rock-salt NiO by LDA → magnetic moment per formula unit 0.00 μB
CsF3Tl [Fm-3m] by r²SCAN+rVV10 → magnetic moment per formula unit 0.00 μB
NaTlMnH6 [F-43m] by WC (remark: not the ground state) → magnetic moment per formula unit 3.00 μB
NiS8V4 [C2/m] by GGA-PBEsol (remark: the magnetic order is undecided) → magnetic moment per formula unit 1.40 μB